Computed values

PBEsol predicts that MoCuF6 (R-3) (remark: another spin order may be lower) has a net moment of 1.00 μB/formula unit.
LDA predicts that Fe2O3 (R-3c) (remark: other calculations of this phase find no net moment) has a net moment of 2.00 μB/formula unit.